First-principles data

| Compound | Symmetry | System | Method | Energy to exchange two nearby atoms [eV] |
|---|---|---|---|---|
| ZrSnTe | P4/nmm, #129 | pair of Sn_Te and Te_Sn antisite defects, charge: 0 | r²SCAN | 1.77 |
| CaNb2O4 | Pbcm, #57 | pair of Ca_Nb and Nb_Ca antisite defects, charge: 0 | r²SCAN | 6.72 |
| Sc2RhB6 | Pbam, #55 | pair of Rh_Sc and Sc_Rh antisite defects, charge: 0 | r²SCAN | 3.42 |
| clinoenstatite (MgSiO3) | - | pair of Mg_Si and Si_Mg antisite defects, charge: 0 | r²SCAN | 3.14 |